DFT results

At the HLE17 level, GaAl4N5 in I4/m, no. 87 (at 8 GPa) shows a calculated lowest direct band-gap energy E_dir of 4.510 eV.

At the HSE06 hybrid DFT level, the calcium diselenite(001) surface in C2/c, no. 15 (10.7 Å thick film) shows a calculated lowest direct band-gap energy E_dir of 4.981 eV.

At the DFT-LDA level, Li2HgSiSSe3 in Cm, no. 8 shows a calculated lowest direct band-gap energy E_dir of 1.293 eV.

According to DFT (PBEsol), Ba4PBiO in I4mm (+1.5% shear strain between [100] and [001]) has a calculated lowest direct band-gap energy E_dir of 0.471 eV.